Calculated properties

## Gd10S19 (space group P42/n)
r2SCAN results
hole effective mass in the ab plane: 1.2 m_0

## KPd2F5 (space group Pnma)
r2SCAN results
hole effective mass along the a axis: 0.89 m_0
m_h* (∥ c): 14 m_0
effective hole mass parallel to b: 29 m_0

## C12H16Cl4N2Pd (space group C2/m)
r2SCAN+rVV10 results
m_h* (∥ c): 13 m_0

## RbK2TlI4 (space group P2/m)
r2SCAN+rVV10 results
valence-band hole effective mass at an angle of 14° to the reciprocal axis c*: 1.7 m_0
effective hole mass parallel to b: 4.4 m_0
effective mass of holes at 14° to the a-axis: 6.4 m_0

## Ca3PbCl8 (space group R-3m)
r2SCAN+rVV10 results
hole effective mass in the ab plane: 1.8 m_0
m_h* (∥ c): 4.0 m_0

## BaGdAgSe3 (space group Cmcm)
r2SCAN+rVV10 results
hole effective mass along the a axis: 0.44 m_0
m_h* (∥ c): 0.95 m_0
effective hole mass parallel to b: 1.1 m_0

## KTl2In3F12 (space group R-3m)
r2SCAN results
hole effective mass in the ab plane: 15 m_0
m_h* (∥ c): 48 m_0

## Rb3Ca2PbF9 (space group P-3m1)
r2SCAN results
hole effective mass in the ab plane: 16 m_0
m_h* (∥ c): 39 m_0

## C17H18N4S (space group P-1)
r2SCAN+rVV10 results
hole mass 15° off [1−1−1]: 7.8 m_0
hole mass 30° off [110]: 18 m_0
hole mass 6° off [1−11]: 29 m_0

## TlAcTe2 (space group R-3m)
r2SCAN+rVV10 results
hole effective mass in the ab plane: 0.32 m_0
m_h* (∥ c): 0.29 m_0

## Hg3S2I2 (space group Imma)
r2SCAN+rVV10 results
m_h* (∥ c): 2.4 m_0
hole effective mass along the a axis: 3.7 m_0
effective hole mass parallel to b: 5.7 m_0

## ScIn2AlO6 (space group R3)
r2SCAN results
hole effective mass in the ab plane: 3.1 m_0
m_h* (∥ c): 4.2 m_0

## ordered W0.5Mo0.5O2 (space group Cmmm)
r2SCAN+U results
m_h* (∥ c): 1.2 m_0
effective hole mass parallel to b: 1.3 m_0
hole effective mass along the a axis: 4.2 m_0

## cotunnite hafnium oxide (space group Pnma)
r2SCAN results
m_h* (∥ c): 1.4 m_0
effective hole mass parallel to b: 1.4 m_0
hole effective mass along the a axis: 2.9 m_0

## HfZrO4 (space group I41md)
r2SCAN results
hole effective mass in the ab plane: 3.1 m_0
m_h* (∥ c): 1.2 m_0

## Fe2PdBr8 (space group C2/m)
r2SCAN+U+rVV10 results
m_h at 28° to [001]: 6.5 m_0
hole mass 2° off [101]: 39 m_0

## CaMg14CrO16 (space group Pmmm)
r2SCAN+U results
hole effective mass along the a axis: 2.2 m_0

## C13H15Cl2NO3Ru (space group P-1)
r2SCAN+rVV10 results
effective hole mass parallel to b: 3.7 m_0

## Tl2Cr2US6 (space group C2/m)
r2SCAN results
hole effective mass along the a axis: 1.8 m_0
effective hole mass parallel to b: 6.6 m_0

## Cs2Ag2ThSe4 (space group C2/m)
r2SCAN+rVV10 results
effective hole mass parallel to b: 0.39 m_0
hole effective mass along the a axis: 2.1 m_0

## ordered Ba1.75Sr1.25WN4 (space group P21)
r2SCAN results
hole mass 5° off the bc-plane normal: 4.0 m_0
m_h at 5° to [001]: 9.8 m_0
effective hole mass parallel to b: 12 m_0

## K2GeSe3 (space group C2/m)
r2SCAN+rVV10 results
effective hole mass parallel to b: 0.64 m_0
valence-band hole effective mass at an angle of 5° to the reciprocal axis c*: 2.9 m_0
effective mass of holes at 5° to the a-axis: 5.1 m_0

## C4H3KN2O2S (space group P2/c)
r2SCAN+rVV10 results
effective hole mass parallel to b: 2.1 m_0
m_h* (∥ c): 8.2 m_0

## CaSeO3·6H2O (space group R3)
r2SCAN+rVV10 results
m_h* (∥ c): 10 m_0

## C6H11N2O4P (space group P-1)
r2SCAN+rVV10 results
hole effective mass along the a axis: 4.3 m_0

## RbNdHgTe3 (space group Cmcm)
r2SCAN+rVV10 results
hole effective mass along the a axis: 0.18 m_0
m_h* (∥ c): 1.4 m_0
effective hole mass parallel to b: 1.5 m_0

## BeSnF4 (space group P21/m)
r2SCAN+rVV10 results
m_h at 5° to [001]: 1.2 m_0
effective hole mass parallel to b: 4.8 m_0
hole mass 5° off the bc-plane normal: 19 m_0

## K2NaNbSe4 (space group I-42m)
r2SCAN+rVV10 results
hole effective mass in the ab plane: 0.79 m_0
m_h* (∥ c): 1.8 m_0

## PdNb2O6 (space group C2/c)
r2SCAN results
m_h at 2° to [001]: 2.1 m_0
effective hole mass parallel to b: 11 m_0
hole mass 2° off the bc-plane normal: 24 m_0

## GaCrNbO6 (space group P42nm)
r2SCAN+U results
hole effective mass in the ab plane: 2.3 m_0
m_h* (∥ c): 4.7 m_0

## Sr6Se5S (space group C2/m)
r2SCAN+rVV10 results
effective hole mass parallel to b: 0.83 m_0
hole mass 4° off the bc-plane normal: 0.84 m_0
m_h at 4° to [001]: 0.85 m_0

## La3Ta2N5S2 (space group I4/mmm)
r2SCAN results
hole effective mass in the ab plane: 0.74 m_0